First-principles data

KCrH4 [P-1] was studied in r2SCAN, where its formation energy from the elements equals -0.18 eV per atom.
Within r2SCAN, AgTa4S8 [P63/mmc] is found to have a formation energy from the elements of -1.12 eV per atom.
Within RPA@r2SCAN, cubic IrPb$_2$ [Fm-3m, #225] is found to have a formation energy from the elements of 0.14 eV per atom.
orthorhombic NaCdAlF$_6$ [Pnma, #62] was studied in r2SCAN, where its formation energy from the elements equals -3.24 eV per atom.
Within r2SCAN, ZnInRhO4 [Imma] is found to have a formation energy from the elements of -1.44 eV per atom.
Within r2SCAN+U, orthorhombic Mo$_4$O$_{11}$ [Pmc2$_1$, #26] is found to have a formation energy from the elements of -1.93 eV per atom. Experiment gives Mo4O11 (phase not stated) a formation enthalpy of -2807 kJ/mol, or -1.94 eV/atom.
Within r2SCAN, orthorhombic ScPtGe [Pnma, #62] is found to have a formation energy from the elements of -1.15 eV per atom.
Within optB88-vdW, tetragonal Ti$_2$MnIr$_2$PdAl$_2$ [P-4m2, #115] (remark: doubtful: it includes the strain energy of another functional's geometry) is found to have a formation energy from the elements of -0.87 eV per atom.